Crystal  Symmetry  System  Functional  Remark  RPBE energy barrier for dissociative chemisorption of CH4(g) [eV]  RPBE transition-state energy for CH4 dissociation [eV]
Tb2Ag2Zn15  R-3m  (0001) surface  RPBE  on the TbZn3 side of (0001), C next to Tb, H to Tb and Zn  1.455  1.45